DFT results

HSEsol predicts that BaCuSe$_{2}$ (P2$_{1}$/c, no. 14) has a unit-cell volume (Z = 4) of 389.1 Å³.
DFT-r2SCAN gives CGeSi$_{2}$ (P$\bar{4}$m2, no. 115) a unit-cell volume (Z = 1) of 60.28 Å³ and a volume per atom of 15.07 Å³.